Crystal  Space group  expt.  Method  Result
GaZr3N2  #194  -  r2SCAN  energy above hull 65 meV/atom; cohesive energy 6.39 eV/atom; states at Fermi level 0.46 per eV per atom; unenhanced Sommerfeld coefficient 6.48 mJ/(mol K²); density 6.99 g/cm³
PuPd  Pnma  density = 12.65 g/cm³ (FeB type, X-ray density, X-ray diffraction)  r2SCAN  energy above hull 12 meV/atom; cohesive energy 4.28 eV/atom; states at Fermi level 1.19 per eV per atom; unenhanced Sommerfeld coefficient 5.62 mJ/(mol K²); density 12.44 g/cm³; formation energy with spin-orbit coupling -0.592 eV/atom
BaGdAgFeO5  #99  -  r²SCAN+U  energy above hull 80 meV/atom; states at Fermi level 0.06 per eV per atom; unenhanced Sommerfeld coefficient 1.26 mJ/(mol K²); density 7.09 g/cm³
Mg6IrPd2  P-3m1  -  r2SCAN  energy above hull 84 meV/atom; cohesive energy 3.25 eV/atom; states at Fermi level 0.33 per eV per atom; unenhanced Sommerfeld coefficient 7.11 mJ/(mol K²); density 5.93 g/cm³; formation energy with spin-orbit coupling -0.397 eV/atom
Ti4Nb2In  C2/m  -  r2SCAN  energy above hull 48 meV/atom; cohesive energy 4.92 eV/atom; states at Fermi level 0.95 per eV per atom; unenhanced Sommerfeld coefficient 15.61 mJ/(mol K²); density 6.41 g/cm³
ZrNbN  #129  -  r2SCAN  energy above hull 42 meV/atom; cohesive energy 6.90 eV/atom; states at Fermi level 0.46 per eV per atom; unenhanced Sommerfeld coefficient 3.24 mJ/(mol K²); density 7.58 g/cm³
BaCaPt8B2  P6/mmm  -  r2SCAN  energy above hull 0.0 meV/atom; cohesive energy 5.88 eV/atom; states at Fermi level 0.43 per eV per atom; unenhanced Sommerfeld coefficient 12.2 mJ/(mol K²); density 14.55 g/cm³; formation energy with spin-orbit coupling -0.688 eV/atom
K4LiPa3Te8  #166  -  r²SCAN+rVV10  energy above hull 24 meV/atom; cohesive energy 4.07 eV/atom; states at Fermi level 0.45 per eV per atom; unenhanced Sommerfeld coefficient 17.0 mJ/(mol K²); density 5.51 g/cm³; formation energy with spin-orbit coupling -1.191 eV/atom
Cu2NiPSe4  #1  -  r2SCAN  energy above hull 107 meV/atom; cohesive energy 3.40 eV/atom; states at Fermi level 0.12 per eV per atom; unenhanced Sommerfeld coefficient 2.32 mJ/(mol K²); density 5.46 g/cm³
V6Mo5Mn  #71  -  r2SCAN  energy above hull 26 meV/atom; cohesive energy 5.07 eV/atom; states at Fermi level 0.64 per eV per atom; unenhanced Sommerfeld coefficient 18.1 mJ/(mol K²); density 8.25 g/cm³
Pd13Sb2  #2  -  r2SCAN  energy above hull 0.0 meV/atom; cohesive energy 4.15 eV/atom; states at Fermi level 0.57 per eV per atom; unenhanced Sommerfeld coefficient 20.2 mJ/(mol K²); density 11.61 g/cm³; formation energy with spin-orbit coupling -0.252 eV/atom
NpRh2Ge2  #139  -  r2SCAN  energy above hull 0.0 meV/atom; cohesive energy 5.43 eV/atom; states at Fermi level 0.45 per eV per atom; unenhanced Sommerfeld coefficient 5.35 mJ/(mol K²); density 10.91 g/cm³; formation energy with spin-orbit coupling -0.796 eV/atom
BiPt2O4  #88  -  r2SCAN  energy above hull 0.0 meV/atom; cohesive energy 4.44 eV/atom; states at Fermi level 0.31 per eV per atom; unenhanced Sommerfeld coefficient 5.18 mJ/(mol K²); density 12.34 g/cm³; formation energy with spin-orbit coupling -0.804 eV/atom
Ge2AsTe4  #12  -  r²SCAN+rVV10  energy above hull 81 meV/atom; cohesive energy 2.99 eV/atom; states at Fermi level 0.32 per eV per atom; unenhanced Sommerfeld coefficient 5.32 mJ/(mol K²); density 6.20 g/cm³; formation energy with spin-orbit coupling 0.042 eV/atom
MnV2Se4S2  #160  -  r²SCAN+rVV10  energy above hull 134 meV/atom; cohesive energy 4.12 eV/atom; states at Fermi level 0.21 per eV per atom; unenhanced Sommerfeld coefficient 4.50 mJ/(mol K²); density 5.01 g/cm³
VCoPt3  #15  -  r2SCAN  energy above hull 44 meV/atom; cohesive energy 5.68 eV/atom; states at Fermi level 0.71 per eV per atom; unenhanced Sommerfeld coefficient 8.40 mJ/(mol K²); density 16.33 g/cm³; formation energy with spin-orbit coupling -0.378 eV/atom
La2NiRhGe4  #38  -  r2SCAN  energy above hull 1 meV/atom; cohesive energy 5.05 eV/atom; states at Fermi level 0.46 per eV per atom; unenhanced Sommerfeld coefficient 8.72 mJ/(mol K²); density 7.57 g/cm³
Ti4AsN2S  #187  -  r2SCAN  energy above hull 48 meV/atom; cohesive energy 5.87 eV/atom; states at Fermi level 0.35 per eV per atom; unenhanced Sommerfeld coefficient 6.56 mJ/(mol K²); density 5.43 g/cm³
Sr3Al2Sb4  #12  -  r²SCAN+rVV10  energy above hull 61 meV/atom; cohesive energy 3.55 eV/atom; states at Fermi level 0.06 per eV per atom; unenhanced Sommerfeld coefficient 1.35 mJ/(mol K²); density 4.69 g/cm³; formation energy with spin-orbit coupling -0.832 eV/atom
Sr2Pt4Al5  #69  -  r2SCAN  energy above hull 91 meV/atom; cohesive energy 4.97 eV/atom; states at Fermi level 0.35 per eV per atom; unenhanced Sommerfeld coefficient 8.9 mJ/(mol K²); density 7.89 g/cm³; formation energy with spin-orbit coupling -0.922 eV/atom
Ti3Nb3GeSi2  P-62m  -  r2SCAN  energy above hull 19 meV/atom; cohesive energy 5.86 eV/atom; states at Fermi level 0.61 per eV per atom; unenhanced Sommerfeld coefficient 12.96 mJ/(mol K²); density 6.33 g/cm³
MgNi2Sn4  #166  -  r2SCAN  energy above hull 4 meV/atom; cohesive energy 3.61 eV/atom; states at Fermi level 0.33 per eV per atom; unenhanced Sommerfeld coefficient 5.46 mJ/(mol K²); density 7.13 g/cm³; formation energy with spin-orbit coupling -0.172 eV/atom
La2FeRu3  #166  -  r2SCAN  energy above hull 63 meV/atom; cohesive energy 5.34 eV/atom; states at Fermi level 0.93 per eV per atom; unenhanced Sommerfeld coefficient 13.08 mJ/(mol K²); density 9.46 g/cm³
IrCuGaAl  #67  -  r2SCAN  energy above hull 17 meV/atom; cohesive energy 4.92 eV/atom; states at Fermi level 0.09 per eV per atom; unenhanced Sommerfeld coefficient 0.80 mJ/(mol K²); density 10.93 g/cm³; formation energy with spin-orbit coupling -0.544 eV/atom
VCrMnGe  #216  -  r2SCAN  energy above hull 77 meV/atom; cohesive energy 3.97 eV/atom; states at Fermi level 0.51 per eV per atom; unenhanced Sommerfeld coefficient 4.80 mJ/(mol K²); density 7.74 g/cm³
SrYCu2  Amm2  -  r2SCAN  energy above hull 131 meV/atom; cohesive energy 3.48 eV/atom; states at Fermi level 0.73 per eV per atom; unenhanced Sommerfeld coefficient 6.88 mJ/(mol K²); density 5.00 g/cm³
MgCu2In2  #59  -  r2SCAN  energy above hull 10 meV/atom; cohesive energy 2.97 eV/atom; states at Fermi level 0.28 per eV per atom; unenhanced Sommerfeld coefficient 3.25 mJ/(mol K²); density 6.89 g/cm³
Mn6O11F  #38  -  r²SCAN+U  energy above hull 30 meV/atom; states at Fermi level 0.11 per eV per atom; unenhanced Sommerfeld coefficient 4.9 mJ/(mol K²); density 5.08 g/cm³
Ti5MoRh4  #123  -  r2SCAN  energy above hull 50 meV/atom; cohesive energy 5.78 eV/atom; states at Fermi level 0.83 per eV per atom; unenhanced Sommerfeld coefficient 19.5 mJ/(mol K²); density 8.31 g/cm³
IrZn4  I4/m  -  r2SCAN  energy above hull 38 meV/atom; cohesive energy 2.81 eV/atom; states at Fermi level 0.31 per eV per atom; unenhanced Sommerfeld coefficient 3.60 mJ/(mol K²); density 10.96 g/cm³; formation energy with spin-orbit coupling -0.204 eV/atom
La4Sb2N2Se  #12  -  r²SCAN+rVV10  energy above hull 44 meV/atom; cohesive energy 5.50 eV/atom; states at Fermi level 0.16 per eV per atom; unenhanced Sommerfeld coefficient 3.33 mJ/(mol K²); density 5.73 g/cm³; formation energy with spin-orbit coupling -1.636 eV/atom
HfMnZn4  #216  -  r2SCAN  energy above hull 53 meV/atom; cohesive energy 2.73 eV/atom; states at Fermi level 0.41 per eV per atom; unenhanced Sommerfeld coefficient 5.82 mJ/(mol K²); density 9.18 g/cm³; formation energy with spin-orbit coupling -0.146 eV/atom